DFT results

According to PET-MAD-S 1.6 (machine-learned potential), SnSiGe2 (R3m) has a cell volume V (hexagonal axes) of 300.1 Å³ and a number of formula units Z of 3.
At the SevenNet-0 (machine-learned potential) level, cadmium germanium arsenide (Amm2, orthorhombic) shows a cell volume V of 857.7 Å³ and a number of atoms in the cell of 32.
At the GGA-PBEsol level, Rb2VMnF6 (Fm-3m, cubic) shows a cell volume V (40 atoms) of 580.4 Å³ and a volume per atom of 14.51 Å³.
According to r²SCAN, MgNi2H3 (Cmce, orthorhombic) has a cell volume V of 181.4 Å³, a number of formula units Z of 4 and a volume per atom of 7.560 Å³.
At the GGA-PBEsol level, Al3Ru2 (P-3m1) shows a cell volume V (5 atoms) of 76.22 Å³ and a volume per atom of 15.24 Å³.
According to DFT-LDA, MgCuO2 (I4mm) has a cell volume V of 101.0 Å³ and a number of formula units Z of 2.
According to r²SCAN, Y2ScGaN (P4/mmm, tetragonal) has a cell volume V (5 atoms) of 98.75 Å³.
According to r²SCAN, K3CdPu2O9 (P-3m1, trigonal) has a cell volume V (15 atoms) of 226.8 Å³.
At the r²SCAN level, Ba4HfIr2O12 (R-3m, rhombohedral) shows a cell volume V (hexagonal axes, Z = 3) of 804.8 Å³.
At the r2SCAN+rVV10 level, HfZr7Au8In4 (Amm2, orthorhombic) shows a cell volume V of 801.6 Å³ and a number of formula units Z of 2.
According to r2SCAN+U, Sr2CoTeO6 (R-3, rhombohedral) has a cell volume V (hexagonal axes, Z = 3) of 378.6 Å³.
According to PET-OMat-S (machine-learned potential), InGaTi5Sb7 (R3m, rhombohedral) has a cell volume V (hexagonal axes, Z = 3) of 1085 Å³ and a volume per atom of 25.83 Å³.
At the GGA-PBEsol level, TaNbCN (R3m, rhombohedral) shows a cell volume V (hexagonal axes) of 130.1 Å³, a number of formula units Z of 3 and a volume per atom of 10.84 Å³.
At the r2SCAN+rVV10 level, red lead (Pnnm, orthorhombic) shows a cell volume V (Z = 2) of 249.3 Å³.
According to MACE-MPA-0 (machine-learned potential), BaZnSeTe (R3m, rhombohedral) has a cell volume V (hexagonal axes) of 369.0 Å³, a number of atoms in the cell of 12 and a volume per atom of 30.75 Å³.
At the r²SCAN level, LuIr3B (P-6m2) shows a cell volume V (5 atoms) of 73.05 Å³ and a volume per atom of 14.61 Å³.
According to HSE, TiGeO4 (Cmmm, orthorhombic) has a cell volume V of 117.9 Å³, a number of atoms in the cell of 12 and a volume per atom of 9.829 Å³.
At the r2SCAN+rVV10 level, Ti2GaN (P63/mmc) shows a cell volume V of 102.4 Å³ and a number of formula units Z of 2.
At the r2SCAN+rVV10 level, OsSbP (P2_1/c, monoclinic) shows a cell volume V (Z = 4) of 214.6 Å³.
According to PET-OMAD-S (machine-learned potential), Zn4Te3S (P1, triclinic) has a cell volume V of 205.5 Å³ and a number of formula units Z of 1.
According to GGA-PBEsol, Co3Cu3Sn2 (Pmm2, orthorhombic) has a cell volume V of 103.5 Å³ and a number of formula units Z of 1.
According to r²SCAN, Mg2NbO2F3 (Pm, monoclinic) has a cell volume V of 184.8 Å³, a number of formula units Z of 2 and a volume per atom of 11.55 Å³.
According to HSEsol, Hf2TiC2 (R-3m, rhombohedral) has a cell volume V (hexagonal axes, Z = 3) of 203.7 Å³.
At the GGA-PBE level, TmCo2In7 (I4/mmm, tetragonal) shows a cell volume V of 435.4 Å³ and a number of atoms in the cell of 20.
According to r2SCAN+rVV10, BaB6 (Pm-3m) has a cell volume V of 77.35 Å³ and a number of atoms in the cell of 7.
At the HSE03 level, LiICl2 (R-3m, rhombohedral) shows a cell volume V (hexagonal axes) of 458.5 Å³ and a number of atoms in the cell of 12.
At the SCAN+rVV10 level, In5GaAs6 (P-4m2, tetragonal) shows a cell volume V of 325.1 Å³ and a number of atoms in the cell of 12.
According to r²SCAN, Ta2Mn2Ir3Rh (Fmmm, orthorhombic) (remark: doubtful: it relaxed to a cell whose proportions differ from the given one's by over 8%) has a cell volume V (32 atoms) of 476.1 Å³.
At the r²SCAN level, Rb2VCl4Br2 (I4/mmm, tetragonal) shows a cell volume V of 520.8 Å³ and a number of formula units Z of 2.
According to PET-MAD-S 1.6 (machine-learned potential), stannite Cu2CdSiTe4 has a cell volume V (Z = 2) of 448.6 Å³ and a volume per atom of 28.04 Å³.
At the GAM level, Rb2HfCl4Br2 (I4/mmm, tetragonal) shows a cell volume V of 583.4 Å³ and a number of formula units Z of 2.
According to r²SCAN, ordered GaP0.75Sb0.25 (Amm2, orthorhombic) has a cell volume V (16 atoms) of 355.9 Å³.